First-principles data

When cubic NiAuTe [F-43m, cubic] is calculated with WC, the density of states within about 0.2 eV of the Fermi level is 0.508 states/eV per atom and the mean Fermi velocity is 6.288 10⁵ m/s.
When hexagonal W2Ir3Co3 [P-6m2, hexagonal] ((11-20) in-plane biaxial strain of +1.5%) is calculated with DFT (r2SCAN), the density of states within about 0.2 eV of the Fermi level is 0.426 states/eV per atom, the spin polarisation near the Fermi level is 0.05 % and the largest spin moment on one atom is 1.399 μB.
We ran HISS on cubic TiCu2Ga [F-43m, cubic] and found that its density of states within about 0.2 eV of the Fermi level is 0.397 states/eV per atom and its mean Fermi velocity is 5.024 10⁵ m/s.
We ran DFT (r2SCAN) on orthorhombic Sr2YScNi4Zn2 [C222, orthorhombic] and found that its density of states within about 0.2 eV of the Fermi level is 0.636 states/eV per atom.
We ran DFT (r2SCAN) on Hf2Ti4AgSb [Pm] and found that its density of states within about 0.2 eV of the Fermi level is 0.810 states/eV per atom.
When LuScIn [P4/nmm] (on the lattice of LaScIn) is calculated with HISS, the density of states within about 0.2 eV of the Fermi level is 0.993 states/eV per atom.
When CsCl-type PdCu is calculated with mBEEF (remark: doubtful: the average over energy may be far from the value at the Fermi level itself, and can even change the other way), the density of states within about 0.2 eV of the Fermi level is 0.963 states/eV per atom.
We ran HSEsol+SOC on La2Sc2HfZrPt4 [C222] (+4.5% shear strain between [100] and [001]) and found that its density of states within about 0.2 eV of the Fermi level is 0.720 states/eV per atom.
We ran HISS on a (001) film of AuCuIn (about 14 Å thick (on the ordered crystal's own axes), with Al for the outermost In) (remark: doubtful) and found that its density of states within about 0.2 eV of the Fermi level is 0.260 states/eV per atom.
When tetragonal TaAg8 [I4/mmm, tetragonal] is calculated with PBEsol+SOC, the density of states within about 0.2 eV of the Fermi level is 0.621 states/eV per atom.
We ran DFT (r2SCAN) on the trigonal TiNi2Si6 (10-10) surface [P-3m1, trigonal] (12.8-Å-thick slab) and found that its density of states within about 0.2 eV of the Fermi level is 0.330 states/eV per atom.
We ran LDA (VWN) on rhombohedral Mg4Pt2Ag [R-3m, rhombohedral] and found that its density of states within about 0.2 eV of the Fermi level is 0.351 states/eV per atom.